DFT results

We ran r2SCAN+rVV10 with HSE06 band edges on WS2 (0001)/AgScO2 (0001) and found that its barrier height for holes going from the film to the substrate is -0.624 eV and its barrier height for electrons going from the substrate to the film is -2.64 eV.
When WS2 (0001)/rhombohedral MoS2 (0001) is calculated with r2SCAN+rVV10 with HSE06 band edges, the barrier height for holes going from the film to the substrate is 0.23 eV and the barrier height for electrons going from the substrate to the film is 0.33 eV.
When Si2N2O (110)/ZnAl2S4 (100) is calculated with r2SCAN+rVV10 with HSE06 band edges, the barrier height for holes going from the film to the substrate is -0.505 eV and the barrier height for electrons going from the substrate to the film is 2.73 eV.
We ran r2SCAN+rVV10 with HSE06 band edges on CuPN2 (110)/AlInAs2 (112) [zincblende (110)] and found that its barrier height for holes going from the film to the substrate is -0.761 eV and its barrier height for electrons going from the substrate to the film is 1.13 eV.
We ran r2SCAN+rVV10 on ZnTe (110)/InGaSb2 (100) [zincblende (110)], lattice match 3 (remark: this method missed its lab check) and found that its barrier height for holes going from the film to the substrate is -0.69 eV and its barrier height for electrons going from the substrate to the film is 1.04 eV.
We ran r2SCAN+rVV10 with HSE06 band edges on rhombohedral InSe (0001)/CuInSe2 (101) and found that its barrier height for holes going from the film to the substrate is -0.0292 eV and its barrier height for electrons going from the substrate to the film is 0.353 eV.
When Lu2O3 (100)/triclinic HfZrO4 (001) [baddeleyite (001)] is calculated with r2SCAN+rVV10 with HSE06 band edges, the barrier height for holes going from the film to the substrate is 0.46 eV and the barrier height for electrons going from the substrate to the film is 0.81 eV.
We ran r2SCAN+rVV10 with HSE06 band edges on AgInSe2 (110)/Cs2SnCl6 (110) and found that its barrier height for holes going from the film to the substrate is 2.95 eV and its barrier height for electrons going from the substrate to the film is -0.0915 eV.